## Au5 Pm1 (space group #216)
r2SCAN, harmonic results
lowest optical phonon at Γ (negative if imaginary) by r2SCAN: 24 cm⁻¹
highest phonon at Γ without the LO shift by r2SCAN: 218 cm⁻¹
lowest phonon among the waves that double the cell (negative if imaginary) by r2SCAN: 18 cm⁻¹
most imaginary phonon (negative, or 0 if there is none) by r2SCAN: 0 cm⁻¹
top of the phonon spectrum by r2SCAN: 218 cm⁻¹
mean phonon frequency by r2SCAN: 82 cm⁻¹

## OsSi2P4 (space group Pc)
r2SCAN, harmonic results
lowest optical phonon at Γ (negative if imaginary) by r2SCAN: 112 cm⁻¹
highest phonon at Γ without the LO shift by r2SCAN: 557 cm⁻¹
lowest phonon among the waves that double the cell (negative if imaginary) by r2SCAN: 81 cm⁻¹
most imaginary phonon (negative, or 0 if there is none) by r2SCAN: 0 cm⁻¹
top of the phonon spectrum by r2SCAN: 562 cm⁻¹
mean phonon frequency by r2SCAN: 331 cm⁻¹

## ZnTi2N3 (space group R3m)
r2SCAN, harmonic results
lowest optical phonon at Γ (negative if imaginary) by r2SCAN: 93 cm⁻¹
highest phonon at Γ without the LO shift by r2SCAN: 743 cm⁻¹
lowest phonon among the waves that double the cell (negative if imaginary) by r2SCAN: 46 cm⁻¹
most imaginary phonon (negative, or 0 if there is none) by r2SCAN: 0 cm⁻¹
top of the phonon spectrum by r2SCAN: 744 cm⁻¹
mean phonon frequency by r2SCAN: 357 cm⁻¹

## SrGa2S4 (space group Cccm)
r2SCAN+rVV10, harmonic results
lowest optical phonon at Γ (negative if imaginary) by r2SCAN: 61 cm⁻¹
highest phonon at Γ without the LO shift by r2SCAN: 410 cm⁻¹
lowest phonon among the waves that double the cell (negative if imaginary) by r2SCAN: 37 cm⁻¹
most imaginary phonon (negative, or 0 if there is none) by r2SCAN: 0 cm⁻¹
top of the phonon spectrum by r2SCAN: 410 cm⁻¹
mean phonon frequency by r2SCAN: 211 cm⁻¹

## Be4 Cd1 Te5 (space group #119)
r2SCAN+rVV10, harmonic results
lowest optical phonon at Γ (negative if imaginary) by r2SCAN: 40 cm⁻¹
highest phonon at Γ without the LO shift by r2SCAN: 518 cm⁻¹
lowest phonon among the waves that double the cell (negative if imaginary) by r2SCAN: 24 cm⁻¹
top of the phonon spectrum by r2SCAN: 518 cm⁻¹
mean phonon frequency by r2SCAN: 240 cm⁻¹
ratio of the lowest phonon gap's upper edge to its lower (1 if there is no gap) by r2SCAN: 1.12